According to rev-vdW-DF2, SrGe$_2$Br$_6$ [R3, rhombohedral] has a theoretical smallest direct band-gap energy E$_g$,dir of 2.05 eV.
At the PBE+U level, La$_2$NiO$_4$ [I4/mmm, tetragonal] shows a total magnetic moment per atom of 0.0 Bohr magnetons per atom.